DFT results

r²SCAN+D3(BJ) predicts that tetragonal La1 Si4 Sr1 [I-4m2] has a density of electronic states g(E) within roughly 0.2 eV on either side of the Fermi level of 0.293 states/eV per atom.
r²SCAN predicts that triclinic Ga1 O11 V3 Zn2 [P-1] has a ΔE(VB1–VB2) of 0.01 eV.
r²SCAN gives monoclinic C1 K2 O7 P1 Sc1 [P2_1/m] a mean Bader atomic volume of potassium of 19.5 Å³, a mean Bader atomic volume of scandium of 8.8 Å³, a mean Bader atomic volume of carbon of 3.4 Å³, a mean Bader atomic volume of phosphorus of 2.9 Å³ and a mean Bader atomic volume of oxygen of 16.9 Å³.
HSE06 predicts that the N_Se defect in hexagonal B6 Br1 Cs3 H12 Se4 [P6_3mc] (Wyck. 6c, x/a = 0.23, y/b = 0.77, z/c = 0.6) has a transition level ε(+/0) measured from the VBM of 0.39 eV, a transition level ε(+/0) measured down from the CBM of 5.23 eV, a transition level ε(0/−) measured from the VBM of 2.38 eV and a transition level ε(0/−) measured down from the CBM of 3.24 eV.
PBEsol gives rhombohedral Cd4 S3 Se2 Zn1 [R3m] (remark: without LO-TO splitting) a highest optical phonon frequency at Γ of 315 1/cm.
PBEsol gives monoclinic Y2S3 (yttrium(III) sulfide) [P2_1/m] a bulk modulus B0 of 64 GPa.
HSE06 gives cubic ordered Zr0.75Ti0.25O2 [P-43m] (remark: without LO-TO splitting) a highest optical phonon frequency at Γ of 759 1/cm.
r²SCAN gives Sc10Bi3Te3 [P-62m] a modulus of rigidity of 35.1 GPa, a tensile modulus of 90.6 GPa, a Poisson's ratio of 0.29, a volumetric mass density of 6.43 g cm⁻³, a modulus of hydrostatic compression of 72.3 GPa and an A^U of 0.34.
r²SCAN gives orthorhombic B2 Ir1 Mo2 [Immm] a Mo 4d partial density of states at the Fermi level per eV per Mo atom of 0.74, an Ir 5d partial density of states at the Fermi level per eV per Ir atom of 0.53 and a B 2p partial density of states at the Fermi level per eV per B atom of 0.078.
r²SCAN gives Ni6SiTe2 [I4mm] an atomic volume of 14 Å³ per atom.
r²SCAN+U+rVV10 predicts that monoclinic Cl6 Cr1 K2 Rb1 [P2_1/c] has a minimum Cr–Cl interatomic distance of 2.36 angstrom, a minimum K–Cl interatomic distance of 3.07 angstrom and a minimum Rb–Cl interatomic distance of 3.13 angstrom.
r²SCAN gives monoclinic N3 Ti2 V2 [C2/m] a net spin moment of 0.1 Bohr magnetons per atom.